Calculated properties

Compound, Space group, Case, Method, Result
trigonal Rh-Pd-In compound Rh2PdIn3, P-3m1, -, DFT-r2SCAN, unscreened Drude plasma energy 4.81 eV; minimum unscreened plasma energy over polarizations 4.48 eV; lowest plasmon excitation energy 12.09 eV; −ε1/ε2 at 633 nm 0.15; solar-weighted absorptance of an optically thick sample 41 %; VLT (10 nm film) 42 %
orthorhombic tungsten iron boride (W3FeB3), Cmcm, -, DFT-r2SCAN, magnetization 0.25 T; spin polarisation at the Fermi level -18 %
rhombohedral thallium radium oxide (Tl2RaO2), R-3m, -, r2SCAN+rVV10, convex hull distance ΔE_hull 14 meV/atom; atomisation energy per atom 3.85 eV atom⁻¹; ρ_calc 9.59 g/cm³; DFT+SOC formation energy -1.392 eV atom⁻¹
tetragonal manganese thorium nitride (MnTh2N4), I4/mmm, (101)-oriented surface, DFT-PBEsol, surface energy per unit area 1.67 J m-2
tetragonal silver titanium telluride (Ag4TiTe4), I-42m, -, PET-OMAD-S+D3(BJ) (machine-learned potential), elastic stiffness coefficient c44 6.82 GPa; Poisson's ratio (Hill) 0.417; polycrystalline P-wave velocity 3.177 km/s; transverse sound velocity vt of the polycrystalline aggregate 1.197 km/s; Debye characteristic temperature from elastic data 134.8 K
monoclinic cesium yttrium scandium selenide (Cs3Y2ScSe6), C2/m, -, r2SCAN+rVV10, theoretical smallest direct gap 2.40 eV
rhombohedral HoOF, R-3m, holes, DFT-HSE06, Seebeck coefficient α for a doping density of 1e+18/cm³ at 600 K 779 uV/K; Seebeck coefficient α for a doping density of 1e+19/cm³ at 600 K 580 uV/K; Seebeck coefficient α for a doping density of 1e+20/cm³ at 600 K 382 uV/K; Seebeck coefficient α for a doping density of 1e+21/cm³ at 600 K 185 uV/K
orthorhombic Ti-Mo-Co compound Ti6MoCo5, Cmmm, -, DFT-r2SCAN, magnetization M 0.26 μB per atom